DFT results

cubic PtGe2 (#225) | rev-vdW-DF2 | unit cell volume (12 atoms) 227.3 Å³
monoclinic TlAlS2 (#15) | PBEsol | unit cell volume 382.5 Å³ | number of formula units Z 4 | volume per atom 23.91 Å³
hexagonal HfRhSn (#190) | r2SCAN | unit cell volume (18 atoms) 335.0 Å³ | volume per atom 18.61 Å³
monoclinic Fr2AmF7 (#15) | r2SCAN | unit cell volume 751.6 Å³ | number of atoms in the cell 40
trigonal CoAu5Ga2Bi2 (#156) | r2SCAN | unit cell volume (10 atoms) 212.3 Å³
tetragonal Ca2CuO2Cl2 (#139) | r2SCAN | unit cell volume 225.5 Å³ | number of formula units Z 2 | volume per atom 16.11 Å³
orthorhombic SnGe5Pb2 (#35) | rVV10 | unit cell volume 498.9 Å³ | number of formula units Z 2 | volume per atom 31.18 Å³
hexagonal Hf3Ru2 (#176) | PBE | unit cell volume (10 atoms) 198.9 Å³
3R-MoS2 | LDA | unit cell volume (hexagonal axes, 9 atoms) 151.5 Å³
tetragonal ordered V2Te0.25Se0.75 (#107) | rVV10 | unit cell volume 411.7 Å³ | number of atoms in the cell 24
LiRaH3 (Pm-3m) | r2SCAN | unit cell volume 69.65 Å³ | number of atoms in the cell 5
orthorhombic Ta4Nb2Mo (#65) | HSE06 | unit cell volume (14 atoms) 252.3 Å³ | volume per atom 18.02 Å³
tetragonal ordered Ta0.75Nb0.25Ru (#139) | PBEsol | unit cell volume 247.2 Å³ | number of atoms in the cell 16 | volume per atom 15.45 Å³
orthorhombic Cd2HgSeTe2 (#44) | Stillinger-Weber (force field) | unit cell volume (12 atoms) 382.0 Å³ | volume per atom 31.83 Å³
orthorhombic CaLaCu (#63) | vdW-DF-cx | unit cell volume (Z = 4) 343.3 Å³ | volume per atom 28.61 Å³
Ag2CdSiSeS3 (Pc) | r²SCAN+rVV10 | unit cell volume (16 atoms) 363.7 Å³
K2SeI4 (I4/mmm) | r2SCAN | unit cell volume 611.2 Å³ | number of atoms in the cell 14 | volume per atom 43.65 Å³
triclinic Na8(O2)(OH)6 (#2) | r²SCAN+rVV10 | unit cell volume 232.5 Å³ | number of formula units Z 1 | volume per atom 10.57 Å³
rhombohedral MnCoS2 (#166) | PBEsol | unit cell volume (hexagonal axes, 12 atoms) 162.7 Å³ | volume per atom 13.56 Å³
monoclinic Cu2MgCl4 (#5) | PBEsol | unit cell volume 300.8 Å³ | number of atoms in the cell 14
monoclinic KBa7Sr8O16 (#12) | r²SCAN0 | unit cell volume 1201 Å³ | number of atoms in the cell 64
orthorhombic BaPbBr3Cl (#26) | PBE0 | unit cell volume (12 atoms) 383.5 Å³ | volume per atom 31.96 Å³
orthorhombic Li2Al (#63) | r2SCAN | unit cell volume (Z = 4) 198.5 Å³
LiRu6P4 (P-6m2) | r2SCAN | unit cell volume (Z = 1) 147.7 Å³
orthorhombic InBiS3 (#62) | r²SCAN+D3(BJ)-ATM | unit cell volume (20 atoms) 479.8 Å³
monoclinic Co4Ni (#12) | PBEsol | unit cell volume 103.6 Å³ | number of formula units Z 2
monoclinic Pb2MgZnS4 (#6) | HSE06 | unit cell volume 222.7 Å³ | number of formula units Z 1
monoclinic VNiGe (#11) | r²SCAN+rVV10 | unit cell volume 74.59 Å³ | number of atoms in the cell 6 | volume per atom 12.43 Å³
InGeP (P3m1) | r²SCAN+D3(BJ) | unit cell volume 147.0 Å³ | number of formula units Z 2
hexagonal Ti4CdAlC2 (#187) | PET-OMat-S (machine-learned potential) | unit cell volume (8 atoms) 116.7 Å³
rhombohedral Mg3Y4Bi (#166) | r2SCAN | unit cell volume (hexagonal axes) 661.0 Å³ | number of atoms in the cell 24
cubic ordered K0.25Li1.75O (#215) | rSCAN | unit cell volume (12 atoms) 120.6 Å³